{"formula": "monoclinic Hf3 O1 Zr1", "sg": "Cm", "xc": "DFT-r2SCAN", "unit-cell volume [Å³]": 371.6, "number of formula units Z": 4}
{"formula": "tetragonal Au1 Ba1 Ge2 Li1", "sg": "I-4m2", "xc": "TM", "volume of the conventional unit cell [Å³]": 216.3, "number of formula units Z": 2, "volume per atom [Å³]": 21.63}
{"formula": "trigonal F6 Nb1 Zn1", "sg": "P312", "xc": "DFT-PBEsol", "unit cell volume (8 atoms) [Å³]": 103.0}
{"formula": "monoclinic Ba2 O3 Zn1", "sg": "C2/c", "xc": "DFT-PBE", "unit cell volume (48 atoms) [Å³]": 863.6}
{"formula": "triclinic F30 Mg1 V4 Zr5", "sg": "P-1", "xc": "r²SCAN+U", "unit cell volume (40 atoms) [Å³]": 654.4}
{"formula": "monoclinic Ag7 Sn3", "sg": "C2/m", "xc": "GAM", "cell volume V (20 atoms) [Å³]": 414.9, "volume per atom [Å³]": 20.75}
{"formula": "monoclinic Ga3 In4 N8 Sc1", "sg": "Pm", "xc": "GFN1-xTB (tight binding)", "unit cell volume [Å³]": 219.7, "number of formula units Z": 1, "volume per atom [Å³]": 13.73}
{"formula": "orthorhombic Hf2 N4 Nb1 V1", "sg": "Pmm2", "xc": "DFT-PBEsol", "cell volume V (8 atoms) [Å³]": 83.17}
{"formula": "rhombohedral Mg3 Se5 Sn2", "sg": "R-3m", "xc": "MACE-MPA-0 (machine-learned potential)", "unit cell volume (hexagonal axes) [Å³]": 716.9, "number of formula units Z": 3}
{"formula": "trigonal Cs1 P2 Rb1 Zn2", "sg": "P-3m1", "xc": "PET-OMat-S (machine-learned potential)", "volume of the conventional unit cell [Å³]": 168.6, "number of atoms in the cell": 6, "volume per atom [Å³]": 28.10}
{"formula": "orthorhombic Mn2 O3", "sg": "Pca21", "xc": "r²SCAN+U", "unit cell volume (20 atoms) [Å³]": 199.0}
{"formula": "In1 P1", "xc": "DFT-PBE", "cell volume [Å³]": 211.6, "number of atoms in the cell": 8}
{"formula": "Hf6GaBi2", "sg": "P-62m", "xc": "MS1", "volume of the unit cell [Å³]": 194.1, "number of atoms in the cell": 9}
{"formula": "SrSnSeS", "sg": "Pmm2", "xc": "r²SCAN+rVV10", "unit cell volume [Å³]": 112.2, "number of atoms in the cell": 4}
{"formula": "trigonal Ba1 La1 Si2 Zn2", "sg": "P-3m1", "xc": "DFT-PBEsol", "conventional cell volume (Z = 1) [Å³]": 142.3}
{"formula": "monoclinic Mo2 S1 Se7 W2", "sg": "Pm", "xc": "r²SCAN+D3(BJ)", "cell volume [Å³]": 242.2, "number of formula units Z": 1, "volume per atom [Å³]": 20.19}
{"formula": "tetragonal Se1 Te1 Zn2", "sg": "P-4m2", "xc": "DFT-PBEsol", "cell volume [Å³]": 100.5, "number of formula units Z": 1}
{"formula": "orthorhombic Ba2 Ge4 Pb1 Rh2 Sn1", "sg": "Amm2", "xc": "PET-OMat-S (machine-learned potential)", "conventional cell volume (20 atoms) [Å³]": 481.3}
{"formula": "trigonal Ge1 Sb1 Si1", "sg": "P-3m1", "xc": "PET-OMAD-S (machine-learned potential)", "remark": "doubtful: it relaxed to a cell whose proportions differ from the given one's by over 8%", "volume of the unit cell [Å³]": 162.1, "number of formula units Z": 2}
{"formula": "tetragonal Mg3 S4 Sr1", "sg": "P4/mmm", "xc": "DFT (LDA)", "cell volume [Å³]": 156.5, "number of formula units Z": 1, "volume per atom [Å³]": 19.57}
{"formula": "rhombohedral Cl6 I1 Na1", "sg": "R-3", "xc": "DFT-PBEsol", "cell volume V (hexagonal axes, Z = 3) [Å³]": 659.1}
{"formula": "Mg3SnSi2O8", "sg": "C2/m", "xc": "DFT-PBEsol", "unit-cell volume (Z = 2) [Å³]": 337.0}
{"formula": "hexagonal Co4 Fe1 Pr1", "sg": "P-6m2", "xc": "DFT-r2SCAN", "cell volume V [Å³]": 88.14, "number of atoms in the cell": 6}
{"formula": "orthorhombic Ca2 N1 Sr1", "sg": "Imma", "xc": "DFT-r2SCAN", "unit cell volume (Z = 4) [Å³]": 474.7}
{"formula": "trigonal Cs2 F6 In1 Li1", "sg": "P-3m1", "xc": "DFT-HSE06", "unit cell volume [Å³]": 191.4, "number of formula units Z": 1}
{"formula": "orthorhombic Fe1 Sb2", "sg": "Pnnm", "xc": "PET-OMat-S (machine-learned potential)", "volume of the unit cell [Å³]": 122.6, "number of formula units Z": 2}
{"formula": "MoCu2Au2", "sg": "P-3m1", "xc": "DFT-PBEsol", "unit cell volume (Z = 1) [Å³]": 73.65}
{"formula": "monoclinic Be2 S3 Te1 Zn2", "sg": "Cm", "xc": "PET-MAD-S 1.6 (machine-learned potential)", "volume of the unit cell [Å³]": 301.6, "number of formula units Z": 2}
{"formula": "monoclinic Cd5 Mg1 S1 Te5", "sg": "Cm", "xc": "PET-OMat-S+D3(BJ) (machine-learned potential)", "unit-cell volume (24 atoms) [Å³]": 626.4}
{"formula": "trigonal Cl6 Cs1 Mg1 Rh1", "sg": "P312", "xc": "DFT-r2SCAN", "cell volume (Z = 1) [Å³]": 271.5}
{"formula": "monoclinic Au4 Cu2 Sr3", "sg": "C2/m", "xc": "r²SCAN+D3(BJ)-ATM+SOC", "volume of the unit cell [Å³]": 429.2, "number of atoms in the cell": 18}
{"formula": "orthorhombic Ba1 O6 Pb1 Sn2", "sg": "Amm2", "xc": "DFT-r2SCAN", "unit cell volume [Å³]": 279.3, "number of atoms in the cell": 20}